Within r2SCAN+rVV10, Pt3Rh4Se13 in P-3 is found to have a magnetic moment of 0.00 μB/formula unit.
K2Mn(SO4)2·2H2O in P-1 was studied in optB88-vdW (remark: in its own antiferromagnetic order), where its total magnetic moment equals 0.00 μB per formula unit.
Pd5Pt4Au in P4/mmm was studied in r2SCAN meta-GGA, where its total spin moment equals 2.43 μB/formula unit.
Within r2SCAN+D4, TaSe in R-3m is found to have a total spin moment of 0.00 μB per formula unit.
OsBe3 in Pmmn was studied in r2SCAN meta-GGA, where its net magnetic moment equals 0.00 μB per formula unit.
Within r2SCAN+rVV10, C12H17MnN3 in P-1 is found to have a total magnetic moment per formula unit of 0.00 μB.
MgPb5 in P-6m2 was studied in r2SCAN meta-GGA, where its magnetic moment equals 0.00 μB/formula unit.
Ti(SO4)(OH)2 in P-1 was studied in r2SCAN meta-GGA, where its magnetic moment equals 0.00 μB/formula unit.
Within r2SCAN+rVV10, In2N in P3m1 is found to have a magnetic moment of 0.00 μB per formula unit.
Within rVV10+SOC, VSCl in C2/m is found to have a magnetic moment of 0.46 μB per formula unit.
Within r2SCAN meta-GGA, KAu2Bi in Pmmn is found to have a total spin moment of 0.00 μB per formula unit.
Within r2SCAN+rVV10, γ-P3N5 in Imm2 is found to have a magnetic moment of 0.00 μB per formula unit.